Simulation summary

KRh6B3 [P-62m]
functional: r²SCAN
total magnetic moment per formula unit: 0.00 μ_B

MnNi3 [P4/mmm]
functional: GGA-PBE
remark: not the ground state
magnetic moment: 3.24 μB/formula unit